ZrSnS₂ in P6₃/mmc was studied in DFT-r2SCAN, where its density of electronic states at εF equals 0.34 per eV per atom.
Within DFT-r2SCAN, LiZr₄S₈ in F4̄3m is found to have a density of electronic states at εF of 0.28 per eV per atom.
Ca₇Tl₂PbN₂ in Cmmm was studied in DFT-r2SCAN, where its density of electronic states at εF equals 0.39 per eV per atom.
Within DFT-r2SCAN, Ca₃Pd₅Al₆ in Pmmn is found to have a density of electronic states at εF of 0.44 per eV per atom.
SrSc(PO₄)₂ in C2/m was studied in DFT-r2SCAN, where its density of electronic states at εF equals 0.29 per eV per atom.
Within DFT-r2SCAN, W₅Mo₆Al in Immm is found to have a density of electronic states at εF of 0.65 per eV per atom.
Sr2Pd6P in C2/m was studied in DFT-r2SCAN, where its density of electronic states at εF equals 0.46 per eV per atom.
Rh₂IrO₆ in P4₂/mnm was studied in DFT-r2SCAN, where its density of electronic states at εF equals 0.44 per eV per atom.
Within DFT-r2SCAN, ScMgZrIn in Pmmm is found to have a density of electronic states at εF of 0.47 per eV per atom.
LaAg₂Si₂ in I4/mmm was studied in DFT-r2SCAN, where its density of electronic states at εF equals 0.25 per eV per atom.
BiHfIrO₆ in P3̄1c was studied in DFT-r2SCAN, where its density of electronic states at εF equals 0.27 per eV per atom.
NbCrAlC in P6₃mc was studied in DFT-r2SCAN, where its density of electronic states at εF equals 0.34 per eV per atom.
Within r2SCAN+rVV10, Sr₆RhIr in Amm2 is found to have a density of electronic states at εF of 0.61 per eV per atom.
MgRh₆Ir in Fm3̄m was studied in DFT-r2SCAN, where its density of electronic states at εF equals 0.94 per eV per atom.
Within DFT-r2SCAN, HfZrTiAl in I4̄m2 is found to have a density of electronic states at εF of 1.15 per eV per atom.
CsLuCuSe3 in P21/m was studied in r2SCAN+rVV10, where its density of electronic states at εF equals 0.55 per eV per atom.
Within DFT-r2SCAN, Cu₂Cr₃HfSe₈ in R3̄m is found to have a density of electronic states at εF of 0.31 per eV per atom.
Within DFT-r2SCAN, TiNbAuGa in Pmmm is found to have a density of electronic states at εF of 0.53 per eV per atom.
Ti4NiRu in P4/mmm was studied in DFT-r2SCAN, where its density of electronic states at εF equals 0.77 per eV per atom.
Within DFT-r2SCAN, Mg₃CuGa₃Ge₂ in P6̄2m is found to have a density of electronic states at εF of 0.23 per eV per atom.
K2Au in I4/mcm was studied in DFT-r2SCAN, where its density of electronic states at εF equals 0.41 per eV per atom.
Within DFT-r2SCAN, Mn₅Ga₂Si in I4/mmm is found to have a density of electronic states at εF of 0.44 per eV per atom.
Within DFT-r2SCAN, CrPd₆Te in P4/mmm is found to have a density of electronic states at εF of 0.98 per eV per atom.
MgGa₃ in Pm3̄m was studied in DFT-r2SCAN, where its density of electronic states at εF equals 0.30 per eV per atom.
Within DFT-r2SCAN, YSc₂Au in Cmcm is found to have a density of electronic states at εF of 0.85 per eV per atom.
Within DFT-r2SCAN, La₆Sn₂Si in Amm2 is found to have a density of electronic states at εF of 0.71 per eV per atom.
Within DFT-r2SCAN, Y3MgAg4 in P4/mmm is found to have a density of electronic states at εF of 0.67 per eV per atom.
Within DFT-r2SCAN, V₂RhAu in P4/mmm is found to have a density of electronic states at εF of 0.83 per eV per atom.
RhIrGa₂ in Fm3̄m was studied in DFT-r2SCAN, where its density of electronic states at εF equals 0.39 per eV per atom.
Within DFT-r2SCAN, Pd₂Pt₆Al in P4₂/mnm is found to have a density of electronic states at εF of 0.99 per eV per atom.
Hf₄PdAu in P4/mmm was studied in DFT-r2SCAN, where its density of electronic states at εF equals 0.63 per eV per atom.
Sr₃PtAu in P2₁/c was studied in DFT-r2SCAN, where its density of electronic states at εF equals 0.51 per eV per atom.